Simulation summary

Fe<sub>2</sub>ScOsO<sub>8</sub> [Cmmm, no. 65] | hybrid DFT (HSE06) | highest Fe on-site moment magnitude within atom-centered spheres 3.92 Bohr magnetons | highest Os on-site moment magnitude within atom-centered spheres 0.42 Bohr magnetons
Nb2Ru4Mo3 [P-3m1] | DFT (PBEsol) | elastic modulus C<sub>33</sub> 362.5 GPa | elastic modulus C<sub>44</sub> 79.52 GPa | ν<sub>H</sub> 0.358 | polycrystalline P-wave velocity 5.785 km/s | isotropic aggregate V<sub>S</sub> 2.721 km/s | elastic Debye temperature θ<sub>D</sub> 368.7 K
Li<sub>7</sub>Nb<sub>12</sub>O<sub>24</sub> [P-1, no. 2] | DFT (r2SCAN) | elastic stiffness constant C<sub>11</sub> 429 GPa | elastic stiffness constant C<sub>12</sub> 140 GPa | elastic stiffness constant C<sub>13</sub> 22.7 GPa | elastic stiffness constant C<sub>22</sub> 421 GPa | elastic stiffness constant C<sub>23</sub> 19.7 GPa | elastic stiffness constant C<sub>33</sub> 131 GPa
SrPd<sub>2</sub>SnSb [P4/nmm, no. 129] | DFT (r2SCAN) | wavelength of the reflectance dip 440 nm | reflectivity at the dip 20 %
MnRh<sub>4</sub>Ir [Cmmm, no. 65] | r²SCAN + SOC | μ<sub>orb</sub> of Mn (spins ∥ a) 0.039 Bohr magnetons | m<sub>orb</sub>(Mn) for M ∥ b 0.053 Bohr magnetons
TaCo2B [Pnma], double counting: fixed, bands: pbesol, kelvin: 600 | PBEsol+DMFT at 600 K with a fixed double counting, paramagnetic | gap in the paramagnetic DMFT spectral function 0.0 eV | mass enhancement m*/m from DFT+DMFT 1.24 | Sommerfeld parameter γ per f.u. in dynamical mean-field theory (DMFT) 4.9 mJ/(mol K²) | largest dynamically screened local magnetic moment along a single axis in the paramagnetic phase (DMFT) 0.11 Bohr magnetons | maximum root-mean-square z component of the instantaneous local moment in DMFT 1.44 Bohr magnetons
YPtGa<sub>4</sub> [P-1, no. 2] | DFT (r2SCAN) | worst-axis ρ<sub>0λ</sub> 43.8 ×10⁻¹⁶ Ω m²
m-hafnium(IV) oxide, La<sub>Hf</sub>-Al<sub>Hf</sub> complex | hybrid DFT (HSE06) (remark: the host may rearrange around Al_Hf–La_Hf(0)) | μ<sub>spin</sub>(q = 0) 0 Bohr magnetons
SrMg<sub>2</sub>ZnSn [I4mm, no. 107] | DFT (r2SCAN) | mean Bader atomic volume of strontium 21.5 Å^3 | mean Bader atomic volume of magnesium 9.6 Å^3 | mean Bader atomic volume of zinc 39.4 Å^3 | mean Bader atomic volume of tin 49.1 Å^3
ZrTiCo11 [Imm2] | DFT (r2SCAN) | elastic stiffness constant C<sub>44</sub> 53.4 GPa | elastic stiffness constant C<sub>55</sub> 84.2 GPa | elastic stiffness constant C<sub>66</sub> 83.8 GPa
TlPbCrCl<sub>6</sub> [P312, no. 149] | r²SCAN+U+rVV10 shifted to the HSE06 gap | n<sub>o</sub>(589 nm) 2.04 | refractive index along the c axis at 589 nm 1.99
MgHg<sub>5</sub>Se<sub>4</sub>Te<sub>2</sub> [P3m1, no. 156], under biaxial strain of -2% in the (0001) plane | DFT (r2SCAN) | relative change in the (0001) interplanar spacing 1.731 %
Y3Co4Ga2 [C2/m] | DFT (r2SCAN) | elastic stiffness constant C<sub>46</sub> 10.1 GPa
Na<sub>2</sub>Co(SeO<sub>4</sub>)<sub>2</sub>·2H<sub>2</sub>O [P-1, no. 2] | r²SCAN+U | root-mean-square displacement of Na along one axis at 0 K 0.074 Å | root-mean-square displacement of Co along one axis at 0 K 0.044 Å | root-mean-square displacement of H along one axis at 0 K 0.133 Å | root-mean-square displacement of Se along one axis at 0 K 0.038 Å | root-mean-square displacement of O along one axis at 0 K 0.065 Å
Ba2PoMnO6 [Fm-3m] | DFT (PBEsol) (remark: not the ground state) | hole effective mass m<sub>h</sub>* harmonically averaged over directions 0.274 mₑ | shear modulus (VRH average) 81.38 GPa | modulus of elasticity (Hill average) 206.9 GPa | elastic modulus C<sub>11</sub> 284.3 GPa | elastic modulus C<sub>12</sub> 84.01 GPa | elastic modulus C<sub>44</sub> 70.82 GPa
Sc<sub>10</sub>Ge<sub>3</sub>Te<sub>3</sub> [P-62m, no. 189] | DFT (r2SCAN) | enthalpy of formation -0.92 eV per atom
CdMg<sub>3</sub>O<sub>4</sub> [P-4m2, no. 115] | HSEsol+SOC | calculated energy gap 3.20 eV
W<sub>6</sub>MoCr [P4/mmm, no. 123] | DFT (r2SCAN) | enthalpy of formation 0.07 eV per atom
Mg<sub>2</sub>MnTaO<sub>6</sub> [P1, no. 1] | r²SCAN+U and HSE06 | vibrational frequency with the highest IR intensity 467 1/cm | I<sub>IR</sub> of the strongest band 1343 km/mol | total infrared intensity 10547 km/mol | maximum polar LO phonon wavenumber 806 1/cm
Fr<sub>2</sub>GaCl<sub>5</sub> [I4mm, no. 107] | r²SCAN+rVV10 | conduction-band density-of-states effective mass 0.65 mₑ | conduction-band effective DOS at 300 K 1.3e+19 cm^-3 | energy separation to the next conduction band 1.54 eV | hole effective mass m<sub>h</sub>* 5.8 mₑ | hole density-of-states effective mass 7.0 mₑ | hole effective density of states (Nv) at 300 K 4.7e+20 cm^-3
La<sub>2</sub>Ru<sub>2</sub>Cu [C2/c, no. 15] | DFT (r2SCAN) | CIELAB lightness L* 80 | CIE 1976 a* coordinate 0.00 | CIELAB b* (+ yellow, − blue) -2 | chroma C* 2
NiRhCuSn [F-43m] | DFT (r2SCAN) | saturation magnetization 0.039 T | spin polarization at the Fermi level 0.0 %
Th<sub>2</sub>Cu<sub>2</sub>Pb [Cmmm, no. 65] | derived from the RPA on the volume (on r²SCAN's orbitals) | thorium density in the compound from the random-phase approximation 6.63 g/cm³
Sc<sub>4</sub>IrZn<sub>3</sub> [P4/mmm, no. 123] | DFT (r2SCAN) | enthalpy of formation -0.59 eV per atom
Nb4SnB3 [P63/mmc] | DFT (r2SCAN) | plasma frequency 3.66 eV | Fermi-surface rms average of v<sub>F</sub> 5.75 ×10⁵ m/s | ρ<sub>0λ</sub> product 23.9 ×10⁻¹⁶ Ω m² | minimum plasma frequency 2.82 eV | largest principal plasma frequency 4.01 eV | resistivity scaling figure of merit ρλ for the best axis 20.1 ×10⁻¹⁶ Ω m²
TaNbAl<sub>6</sub> [P4/mmm, no. 123] | DFT (r2SCAN) | shortest Al–Al distance 2.71 Å | minimum Nb–Al interatomic distance 2.71 Å | minimum Ta–Al interatomic distance 2.71 Å
C14H12N2S4 [P21/c] | r²SCAN+rVV10 | V<sub>zz</sub>(N) -7.47 ×10²¹ V/m² | N-site field-gradient asymmetry parameter 0.21 | N NQCC (absolute value) 3.69 MHz | highest ν<sub>NQR</sub>(N) 2.96 MHz
Rh<sub>2</sub>B [Pnma, no. 62] | DFT (r2SCAN) | elastic stiffness constant C<sub>11</sub> 371 GPa | elastic stiffness constant C<sub>12</sub> 214 GPa | elastic stiffness constant C<sub>13</sub> 236 GPa | elastic stiffness constant C<sub>22</sub> 307 GPa | elastic stiffness constant C<sub>23</sub> 176 GPa | elastic stiffness constant C<sub>33</sub> 237 GPa
MoNi<sub>5</sub> [P4/mmm, no. 123] | DFT (PBEsol) | magnetic moment 0.36 μB/atom
A15 V<sub>3</sub>Pt, -2% uniaxial strain parallel to [111] | DFT (r2SCAN) | unit-cell edge length a 4.778 Å | density 10.60 g/cm³ | nearest-neighbor distance averaged over all atoms 2.456 Å | shortest bond length from Pt to its first coordination sphere 2.657 Å | maximum distance from Pt to its first-shell neighbors 2.685 Å | avg. transverse strain ε<sub>T</sub> 0.678 %; vs experimental value: unstrained V3Pt (cubic, Pm-3n): a = 4.808 Å
Al2TeSe2 [I41md], Te on Al's site | hybrid DFT (HSE06) | (2+/+) double donor level above the valence band 0.02 eV | (2+/+) double donor level below the conduction band 3.27 eV | (+/0) donor level above the valence band 0.87 eV | (+/0) donor level below the conduction band 2.42 eV | (0/-) acceptor level above the valence band 1.11 eV | (0/-) acceptor level below the conduction band 2.18 eV
ScInS<sub>3</sub> [Cmc2<sub>1</sub>, no. 36], nanosheet, 1L nanosheet | HSE06+D3 | cleavage energy 0.24 J m-2